With RS-DDH, we obtain for InTaO4 (indium tantalate) (space group C2/m, monoclinic) (+1.5% [010] uniaxial strain) a calculated band gap Eg of 5.97 eV.
With r²SCAN+rVV10, we obtain for Y5SnSe5 (space group C2/m, monoclinic) a calculated band gap Eg of 0.00 eV.
Calculations on ordered In0.4Al0.6P0.8Sb0.2 (space group R3m, rhombohedral) with hybrid DFT (HSE06) yield a calculated band gap Eg of 1.28 eV.
With DFT (r2SCAN), we obtain for HoB2 (holmium diboride) (space group P6/mmm, hexagonal) (remark: 4f levels left out) a calculated band gap Eg of 0.00 eV.
With hybrid DFT (HSE06), we obtain for Na2Li4Ac2BiSb3 (space group Cm, monoclinic) a calculated band gap Eg of 0.78 eV.
Calculations on scheelite-type CaZnF4 with hybrid DFT (HSE06) yield a calculated band gap Eg of 7.84 eV.
Calculations on NbRuO4 (space group Cmmm, orthorhombic) (superlattice, 1/1 stacking) with PBEsol+DMFT yield a calculated band gap Eg of 0.00 eV.
With r²SCAN+rVV10, we obtain for MgTaSbO6 (space group P-31m) a calculated band gap Eg of 3.72 eV.
With r²SCANh, we obtain for RbK2I3 (space group P-3m1) a calculated band gap Eg of 5.00 eV.
Calculations on La3GdN4 (space group P1, triclinic) with hybrid DFT (HSE06) yield a calculated band gap Eg of 1.57 eV.
With hybrid DFT (HSE06), we obtain for ZnBe2Se3 (space group Cc) a calculated band gap Eg of 3.53 eV.
Calculations on GaSbTe3 (space group P21/m, monoclinic) with r²SCAN+rVV10 yield a calculated band gap Eg of 0.22 eV.
With r²SCAN+rVV10, we obtain for FeTa2Te6 (space group P21/m, monoclinic) a calculated band gap Eg of 0.00 eV.
With HSEsol, we obtain for KIO4 (potassium periodate) (space group I41/a, tetragonal) a calculated band gap Eg of 4.54 eV.
Calculations on a (010)-oriented Ca2PtAu surface (space group P21/m, monoclinic) (t_film = 8.8 Å) with r²SCAN+SOC yield a calculated band gap Eg of 0.00 eV.
Calculations on V3Ni2 (space group I4/mmm, tetragonal) (+2% [001] uniaxial strain) with hybrid DFT (HSE06) yield a calculated band gap Eg of 0.00 eV.